Calculations on Y3Ru2Ge4 (C2/m) with r2SCAN meta-GGA yield a hull distance of 3 meV/atom, a cohesive energy of 5.32 eV per atom, a density of states at the Fermi energy of 0.46 per eV per atom, an unrenormalized Sommerfeld coefficient γ_0 of 9.72 mJ/(mol K²) and a density of 7.09 g/cm3.